Ta4BaO11 (P6_322, #182) was studied in r2SCAN meta-GGA, where its magnetic moment per atom equals 0.0 μB per atom. Within r2SCAN meta-GGA, NpCaLi2S4 (I-4m2, #119) is found to have a magnetic moment per atom of 0.0 μB per atom. Within HSE12s, a thin (001)-oriented layer of CoTi2 (approx. thickness: 10 Å, orientation: {100} (parent cubic basis)) is found to have a magnetic moment per atom of 0.6 μB per atom. Within r2SCAN meta-GGA, Zr4HfC4 (C2/m, #12) is found to have a magnetic moment per atom of 0.0 μB per atom.